First-principles data

Calculations on Ag6AuCuSc4 in #107 with r²SCAN+rVV10+SOC yield a unit cell volume of 427.0 Å³, a number of atoms in the cell of 24 and a volume per atom of 17.79 Å³.

Calculations on BiPdSe in P3m1 with r²SCAN yield a unit cell volume of 69.27 Å³ and a number of formula units Z of 1.

With EAM (force field), we obtain for tetrataenite (FeNi) a unit cell volume (Z = 1) of 22.67 Å³.

With PBEsol, we obtain for sodium auride in #227 a unit cell volume of 312.2 Å³ and a number of formula units Z of 8.

With r²SCAN, we obtain for AgCCa2 in #63 a unit cell volume (Z = 4) of 349.5 Å³.

Calculations on F3La3O3Sb in #166 with r²SCAN+D4 yield a unit cell volume (hexagonal axes) of 1075 Å³ and a number of atoms in the cell of 60.

Calculations on La3NY in #221 with MACE-MPA-0 (machine-learned potential) yield a unit cell volume (5 atoms) of 142.9 Å³.

With MACE-MPA-0 (machine-learned potential), we obtain for fcc calcium in #225 a unit cell volume (4 atoms) of 170.5 Å³.

Calculations on O12Rb2SiTe3 in #166 with r²SCAN yield a unit cell volume (hexagonal axes) of 722.0 Å³ and a number of atoms in the cell of 54.

Calculations on Ge6Ni6Zr in #191 with PBEsol yield a unit cell volume (Z = 1) of 170.5 Å³.

With PBEsol, we obtain for CuRuTi in #63 a unit cell volume of 159.6 Å³ and a number of formula units Z of 4.

With PET-MAD-S 1.6+D3(BJ) (machine-learned potential), we obtain for demicheleite-(Br) (BiSBr) in Pnma a unit cell volume of 330.0 Å³, a number of atoms in the cell of 12 and a volume per atom of 27.50 Å³.

Calculations on NaIn3I8 in C2/m with r²SCAN+rVV10 yield a unit cell volume of 1054 Å³, a number of formula units Z of 2 and a volume per atom of 43.90 Å³.

With r²SCAN+rVV10, we obtain for La2Pd2Te in #127 a unit cell volume (10 atoms) of 246.3 Å³.

Calculations on AuNb in #11 with HSE06 yield a unit cell volume (4 atoms) of 70.25 Å³.

Calculations on Cs2S2Se in #36 with r²SCAN yield a unit cell volume of 716.0 Å³, a number of formula units Z of 4 and a volume per atom of 35.80 Å³.

Calculations on Al2Co2Na2O7 in #162 with r²SCAN yield a unit cell volume of 132.2 Å³, a number of atoms in the cell of 13 and a volume per atom of 10.17 Å³.

Calculations on AgBr2Cu in #122 with r²SCAN+rVV10 yield a unit cell volume of 408.0 Å³ and a number of atoms in the cell of 16.

With PBEsol, we obtain for lithium strontium orthosilicate in #121 a unit cell volume of 175.5 Å³, a number of formula units Z of 2 and a volume per atom of 10.97 Å³.

With r²SCAN+SOC, we obtain for BaCd2Pb3S6 in C2/m a unit cell volume (Z = 2) of 612.4 Å³.

Calculations on O8S2SnZn in #148 with r²SCAN yield a unit cell volume (hexagonal axes, Z = 3) of 424.1 Å³.

With PBEsol, we obtain for GaAlPSb in R3m a unit cell volume (hexagonal axes, 12 atoms) of 291.8 Å³ and a volume per atom of 24.31 Å³.

Calculations on CrF4Rb in #123 with r²SCAN+rVV10 yield a unit cell volume of 91.92 Å³ and a number of formula units Z of 1.

Calculations on CuSb2Sn in #65 with HISS yield a unit cell volume (8 atoms) of 191.6 Å³.

Calculations on thallium(I) phosphate in #173 with r²SCAN yield a unit cell volume (Z = 2) of 320.3 Å³.

With r²SCAN+rVV10, we obtain for SnSi in F-43m a unit cell volume (8 atoms) of 215.8 Å³.

Calculations on O5SnW in #26 with RPBE yield a unit cell volume (14 atoms) of 194.5 Å³ and a volume per atom of 13.89 Å³.

With r²SCAN, we obtain for Al2B28Be in #1 a unit cell volume (62 atoms) of 488.6 Å³ and a volume per atom of 7.880 Å³.

Calculations on Cd3In2Zn in #123 with PBEsol yield a unit cell volume of 128.0 Å³ and a number of formula units Z of 1.

Calculations on Mo4Nb4W3 in #12 with r²SCAN yield a unit cell volume (Z = 2) of 361.7 Å³ and a volume per atom of 16.44 Å³.

Calculations on cubic cesium silver indium bromide with PBE+D3(BJ) yield a unit cell volume of 1356 Å³ and a number of formula units Z of 4.

Calculations on LaNaSb in #129 with r²SCAN yield a unit cell volume (6 atoms) of 182.3 Å³.